Computed values

compound, symmetry, theory, bulk over shear modulus, longitudinal sound speed [km/s], transverse sound speed [km/s], mean sound speed [km/s], Debye temperature [K], minimum lattice thermal conductivity [W/(m K)]
BiPtF7, #14, r2SCAN, 1.98, 3.48, 1.91, 2.13, 258, 0.67
Fe3(HPO4)4·4H2O, #14, r2SCAN+U, 1.60, 5.98, 3.49, 3.88, 546, 1.6